Calculated properties

## Pt₃B₂ (R-3c, no. 167)
r2SCAN results
second-order elastic constant C11: 381 GPa
second-order elastic constant C12: 228 GPa
second-order elastic constant C13: 219 GPa
second-order elastic constant C33: 267 GPa
second-order elastic constant C44: 126 GPa
second-order elastic constant C14: -4.6 GPa

## Mg6ZnO7 (Immm)
PET-OMAD-S (machine-learned potential) results
lowest zone-center optical phonon frequency (negative if imaginary): 124.4 1/cm
mean κ_lat (T = 300 K): 16.71 W/(m·K)
mean κ_lat of the monoisotopic crystal at room temperature: 17.53 W/(m·K)

## BaGaSbO5 (C2/c)
r2SCAN results
size of the Ga NMR quadrupolar coupling CQ: 7.94 MHz
highest NQR transition frequency for Ga: 4.33 MHz
zz component of the Sb electric-field-gradient tensor in its principal axis system: 5.73 ×10²¹ V/m²
(Vxx − Vyy)/Vzz at the Sb site: 0.30
size of the Sb NMR quadrupolar coupling CQ: 75.2 MHz
highest NQR transition frequency for Sb: 22.2 MHz

## La₃NiAl₃Sn₂ (P-62m, no. 189)
r2SCAN results
wavelength of the dip in reflectivity: 530 nm
dip reflectivity R_dip: 49 %

## LiAlO2 (R-3m)
PBEsol+D3(BJ) results
remark: doubtful: it includes the strain energy of another functional's geometry
ΔHf: -2.65 eV/atom
expt.: LiAlO2 (phase not stated): formation enthalpy -1188.7 kJ/mol, or -3.0799 eV/atom (298 K)

## ZrTi2N (Cmmm)
LDA results
average DOS within approximately ±0.2 eV of the Fermi level: 0.445 states/eV per atom
mean carrier speed at the Fermi energy: 3.629 10⁵ m/s

## VReP2 (P-3m1)
PBEsol+DMFT results
largest paramagnetic-state d-shell local moment at long times: 0.200 Bohr magnetons
largest unscreened (instantaneous) d-shell local moment: 1.823 Bohr magnetons
mass enhancement m*/m: 1.158

## Hf₂SnSe₆ (P-3m1, no. 164), biaxially strained by +1.5% in the (0001) plane
optB88-vdW results
average volume per atom: 26.6 A^3/atom